- wolframite-type MgWO4 (space group No. 13): DFT (r2SCAN) SOC-corrected cohesive energy 6.09 eV/atom
- Na3WH8 (space group I-42m): DFT (r2SCAN) SOC-corrected cohesive energy 2.68 eV/atom
- LaPtO3 (space group No. 57): DFT (r2SCAN) SOC-corrected cohesive energy 5.70 eV/atom
- La2NiIrO6 (space group No. 14): DFT (r2SCAN) SOC-corrected cohesive energy 5.99 eV/atom
- Zn2PtO4 (space group No. 74): DFT (r2SCAN) SOC-corrected cohesive energy 4.01 eV/atom
- K2Pt(SH)6 (space group P-3): r2SCAN+rVV10 SOC-corrected cohesive energy 3.17 eV/atom
- AlWO4 (space group C2/m): DFT (r2SCAN) SOC-corrected cohesive energy 6.46 eV/atom
- Mg3Hf2TiN6 (space group C2/m): DFT (r2SCAN) SOC-corrected cohesive energy 5.83 eV/atom
- K4OsO6 (space group No. 167): DFT (r2SCAN) SOC-corrected cohesive energy 4.13 eV/atom